We ran DFT-r2SCAN on Sc2MgIn [Cmcm] and found that its C44 is 13.9 GPa, its C55 is 65.1 GPa and its C66 is 59.3 GPa.
We ran r2SCAN+rVV10 on C10H11ClO2 [P-1] and found that its C24 is 1.6 GPa, its C25 is -0.4 GPa, its C26 is 1.1 GPa, its C34 is -1.7 GPa, its C35 is 2.1 GPa and its C36 is 3.6 GPa.
When SrAgTeF [P4/nmm] is calculated with DFT-r2SCAN, the C11 is 95.2 GPa, the C12 is 29.3 GPa, the C13 is 39.9 GPa, the C33 is 61.3 GPa, the C44 is 26.2 GPa and the C66 is 20.5 GPa.
We ran DFT-r2SCAN on La2Co3Si5 [Ibam] and found that its C11 is 227 GPa, its C12 is 94.6 GPa, its C13 is 85.0 GPa, its C22 is 192 GPa, its C23 is 92.1 GPa and its C33 is 181 GPa.
We ran DFT-r2SCAN on hexagonal close-packed palladium and found that its C11 is 286 GPa, its C12 is 145 GPa, its C13 is 127 GPa, its C33 is 271 GPa and its C44 is 30.3 GPa.
We ran r2SCAN+rVV10 on In2Sn2Se5 [C2/m] and found that its C44 is 1.2 GPa, its C55 is 11.1 GPa, its C66 is 12.7 GPa, its C15 is -11.5 GPa, its C25 is -9.0 GPa and its C35 is -16.8 GPa.
When TiMnRuGe [I-4m2] is calculated with DFT-r2SCAN, the C11 is 258 GPa, the C12 is 103 GPa, the C13 is 156 GPa, the C33 is 185 GPa, the C44 is 99.6 GPa and the C66 is 74.3 GPa.
We ran r2SCAN+U on NiAsO2 [R-3m] and found that its C11 is 182 GPa, its C12 is 96.5 GPa, its C13 is 97.9 GPa, its C33 is 485 GPa, its C44 is 75.6 GPa and its C14 is -8.2 GPa.